Computed values

| crystal | symmetry | system | theory | formation energy [eV/atom] |
|---|---|---|---|---|
| orthorhombic Tc$_{2}$BH | Cmcm, #63 | - | r2SCAN | -0.14 |
| tetragonal Ba$_{2}$AgAlSi$_{2}$ | P$\bar{4}$m2, #115 | - | r²SCAN+rVV10 | -0.39 |
| HfTaSi | Ima2 | - | PBE | -0.63 |
| trigonal TiCrAs$_{2}$ | P$\bar{3}$m1, #164 | - | r2SCAN | -0.73 |
| hexagonal Y$_{2}$IrPtP$_{2}$ | P$\bar{6}$m2, #187 | nonmagnetic calculation | r2SCAN | -1.41 |
| orthorhombic KNaRhH$_{5}$ | Ama2, #40 | - | r2SCAN | -0.36 |
| tetragonal Sm$_{2}$V$_{2}$O$_{3}$S$_{2}$ | I4/mmm, #139 | - | r2SCAN | -2.65 |
| trigonal La$_{2}$Te$_{2}$S | P$\bar{3}$m1, #164 | - | r2SCAN | -1.89 |
| trigonal Pb$_{2}$Bi$_{2}$Se$_{5}$ | P$\bar{3}$m1, #164 | - | r²SCAN+rVV10 | -0.54 |
| rhombohedral CsGeAs$_{3}$O$_{6}$ | R3m, #160 | - | r2SCAN | -1.41 |
| hexagonal SbTeCl$_{9}$ | P6$_{3}$, #173 | - | r²SCAN+D4 | -0.84 |
| LaNiN | P42/mmc | - | r²SCAN+rVV10 | -0.99 |